PET-OMat-S (machine-learned potential) predicts that GaFe₃C [Pm3̄m, no. 221] has a cell volume (Z = 1) of 52.27 Å³. GGA-PBEsol predicts that InPdMg₄ [I422, no. 97] has a volume of the conventional unit cell of 248.3 Å³ and a number of formula units Z of 2. GGA-PBE predicts that rock salt PbTe [Fm3̄m, no. 225] has a unit cell volume of 286.6 Å³, a number of formula units Z of 4 and a volume per atom of 35.82 Å³. r²SCAN predicts that SnBeGe₂P₄ [I4̄, no. 82] has a conventional cell volume of 331.2 Å³ and a number of formula units Z of 2. MACE-MPA-0 (machine-learned potential) predicts that NaVSe2 [R-3m] has a unit cell volume (hexagonal axes) of 258.3 Å³ and a number of formula units Z of 3. GGA-PBE predicts that AlAs has a unit cell volume (8 atoms) of 188.4 Å³ and a volume per atom of 23.55 Å³. MACE-MPA-0 (machine-learned potential) predicts that RhSb3 [Im-3] has a unit cell volume of 821.4 Å³, a number of formula units Z of 8 and a volume per atom of 25.67 Å³. GGA-PBEsol predicts that HfSiGe2O8 [P2/m] has a volume of the conventional unit cell (Z = 1) of 117.1 Å³.